{"compound": "TaGe2", "space_group": "P6222", "method": "PBEsol + spin-orbit coupling", "phonon-limited resistivity at 300 K [μΩ cm]": 40.0, "experimental value": "resistivity = 70.5 μΩ cm (298 K)"}
{"compound": "ScMoO2", "space_group": "P2/c", "method": "r2SCAN meta-GGA", "magnetic moment [μB per atom]": 0.00}
{"compound": "Ni3PtSi4", "space_group": "Pmm2", "method": "r2SCAN meta-GGA", "unscreened plasma energy of free electrons [eV]": 4.57, "least unscreened plasma energy over polarisations [eV]": 3.97, "lowest plasmon [eV]": 21.85, "sunlight absorbed by an opaque piece [%]": 46, "daylight through a 10 nm film [%]": 22, "width of hyperbolic range [eV]": 0.00}
{"compound": "CrVO4-type InVO4", "method": "r2SCAN meta-GGA", "magnetic moment [μB per atom]": 0.00}
{"compound": "Cu2CdGeSeS3", "space_group": "Cm", "method": "HSE06 + spin-orbit coupling", "undoped Seebeck coefficient (900 K) [μV/K]": -462}
{"compound": "Cd(OH)F", "space_group": "P212121", "method": "derived from HSE06, and from the study of self-trapping (r²SCAN+rVV10, with the carrier's self-interaction removed), with any spin-orbit correction", "calculated band gap, with any spin-orbit shift, less the depth of the self-trapped hole's level [eV]": 2.46}
{"compound": "Ni11O18", "space_group": "C2/m", "system": "temperature: 300", "method": "r²SCAN+U", "share of the heat-carrying phonons' scattering that is by four-phonon collisions at 300 K by the Boltzmann equation in r2SCAN+U [%]": 3.6, "free path beyond which half of the heat is carried at 300 K by the Boltzmann equation in r2SCAN+U [nm]": 50.7}
{"compound": "Zn2MnO3", "space_group": "Cc", "method": "r²SCAN+U", "isochoric specific heat at 298 K [J/(g K)]": 0.516}
{"compound": "RbYb(SO4)2", "space_group": "P2/c", "method": "r2SCAN meta-GGA", "field gradient Vzz (Rb) [×10²¹ V/m²]": 2.79, "field gradient's asymmetry (Rb)": 0.72, "quadrupole coupling size (Rb) [MHz]": 9.01, "highest NQR line (Rb) [MHz]": 4.88, "field gradient Vzz (S) [×10²¹ V/m²]": -2.85, "field gradient's asymmetry (S)": 0.92}
{"compound": "Y5Ga2Sb", "space_group": "I4/mcm", "method": "r2SCAN meta-GGA", "width of hyperbolic range [eV]": 0.00, "mean interband ε2 from 800 to 2500 nm": 25}
{"compound": "PtRh2Cd", "space_group": "Cmmm", "system": "on the lattice of PtRh2Zn", "method": "r2SCAN meta-GGA", "lowest optical phonon at the zone centre (negative if imaginary) [cm⁻¹]": 75.65}
{"compound": "Hg2SeS", "space_group": "P3m1", "method": "r²SCAN+rVV10", "bulk modulus [GPa]": 56}
{"compound": "SnVO3F", "space_group": "P21", "method": "r²SCAN+rVV10", "largest atomic moment [μB]": 1.45, "magnetisation [T]": 0.00, "lead of parallel spins over the best other order [meV per magnetic atom]": -4}
{"compound": "PtTa2S2Se4", "system": "P dopant on a Se site (P_Se) (3-fold site) in a sheet, 25% P", "method": "r²SCAN+rVV10", "remark": "doubtful", "work function [eV]": 5.72}
{"compound": "CuMg2AlSe4", "space_group": "I-42m", "method": "HSE06 hybrid DFT", "calculated band gap [eV]": 2.72}
{"compound": "amorphous silicon aluminum oxynitride (Si0.65Al0.35O0.678N0.765)", "method": "r²SCAN+rVV10", "remark": "a learned potential made the glass; this method failed its lab check; its conductivities tend to be low", "Allen-Feldman thermal conductivity at 300 K [W/(m K)]": 1.24, "thermal diffusivity at 300 K [mm²/s]": 0.595}
{"compound": "YInO3", "space_group": "Pnma", "method": "r2SCAN meta-GGA", "mean electronic relative permittivity": 4.222, "long-wavelength refractive index (mean over directions)": 2.055}
{"compound": "ScTlSe2", "space_group": "P63/mmc", "method": "r2SCAN meta-GGA", "lowest optical phonon at the zone centre (negative if imaginary) [cm⁻¹]": 33.60, "mean lattice thermal conductivity at 300 K [W/(m K)]": 1.609, "lattice thermal conductivity across the c axis at 300 K [W/(m K)]": 1.943, "lattice thermal conductivity along the c axis at 300 K [W/(m K)]": 0.941, "mean lattice thermal conductivity at 300 K with a single isotope of each element [W/(m K)]": 1.616}
{"compound": "IrSiTe(010)", "space_group": "P21/c", "system": "Si termination above Te", "method": "r2SCAN meta-GGA", "outer atoms move out from slab middle (Si) [Å]": -0.08}
{"compound": "SiSe2", "space_group": "P21/c", "system": "B on Si's site, site 4e at 0.16 0.15 0.28", "method": "r²SCAN+rVV10 with HSE06 band edges", "remark": "further charges may be stable", "emission width at 300 K (electron capture at charge 0) [eV]": 0.43}
{"compound": "Sr3MgSi2O8", "space_group": "C2/c", "system": "temperature: 300", "method": "r2SCAN meta-GGA", "lattice thermal conductivity in its best direction at 300 K by the Boltzmann equation in r2SCAN [W/(m K)]": 2.14, "mean lattice thermal conductivity with one isotope of each element at 300 K by the Boltzmann equation in r2SCAN [W/(m K)]": 1.97, "share of the heat-carrying phonons' scattering that is by four-phonon collisions at 300 K by the Boltzmann equation in r2SCAN [%]": 14.3, "free path beyond which half of the heat is carried at 300 K by the Boltzmann equation in r2SCAN [nm]": 3.8, "lattice thermal conductivity along a at 300 K by the Boltzmann equation in r2SCAN [W/(m K)]": 2.08, "lattice thermal conductivity along b at 300 K by the Boltzmann equation in r2SCAN [W/(m K)]": 1.84}
{"compound": "maricite-type AgMgVO4", "method": "r2SCAN meta-GGA", "magnetic moment [μB per atom]": 0.00}
{"compound": "Ti3Hf3C4", "space_group": "P3m1", "method": "HSE03", "calculated band gap [eV]": 0.00}
{"compound": "orthorhombic Ni2Si", "system": "+2% uniaxial strain along [010]", "method": "DFT (PBEsol)", "density of states within about 0.4 eV of the Fermi level [states/eV per atom]": 0.428, "energy relative to the unstrained cell [meV/atom]": 3.263, "uniaxial stress, positive in tension [GPa]": 4.943}